## LaSc₀.₃₇₅Ti₀.₆₂₅O₃ [Pnma, no. 62], chemically disordered alloy
r2SCAN+U results
average sphere-integrated spin moment magnitude per Ti atom: 0.65 μ_B

## CoFeB [I4/mcm, no. 140], chemically disordered alloy
r2SCAN results
average sphere-integrated spin moment magnitude per Fe atom: 2.49 μ_B
average sphere-integrated spin moment magnitude per Co atom: 1.45 μ_B
average sphere-integrated spin moment magnitude per B atom: 0.12 μ_B

## Ni₂₁Sn₂P₁.₃₃₃B₄.₆₆₇ [Fm-3m, no. 225], chemically disordered alloy
r2SCAN results
average sphere-integrated spin moment magnitude per Ni atom: 0.06 μ_B

## Cu₂Cd₀.₇₅Mn₀.₂₅SiS₄ [Pmn2₁, no. 31], chemically disordered alloy
r2SCAN results
average sphere-integrated spin moment magnitude per Mn atom: 4.20 μ_B

## CaZr₀.₆₂₅V₀.₃₇₅O₃ [Pnma, no. 62], chemically disordered alloy
r2SCAN+U results
average sphere-integrated spin moment magnitude per V atom: 0.77 μ_B

## Ni₀.₇₅As₁.₂₅Se₃ [P2₁/c, no. 14], chemically disordered alloy
r2SCAN+rVV10 results
remark: The cell didn't keep the structure that is given, since its atoms moved up to 1.1 Å from their sites and it was strained by 7%, so its values are those of a distorted form
average sphere-integrated spin moment magnitude per Ni atom: 0.42 μ_B

## Ta₀.₇₅Mo₀.₂₅Se₂ [P6₃/mmc, no. 194], chemically disordered alloy
r2SCAN+rVV10 results
average sphere-integrated spin moment magnitude per Mo atom: 0.20 μ_B
average sphere-integrated spin moment magnitude per Ta atom: 0.12 μ_B

## La₃Ir₀.₁₂₅Ta₀.₈₇₅O₇ [Cmcm, no. 63], chemically disordered alloy
r2SCAN results
remark: The cell didn't keep the structure that is given, since the atoms of one kind of site moved 0.14 Å together, so its values are those of a distorted form
average sphere-integrated spin moment magnitude per Ir atom: 0.81 μ_B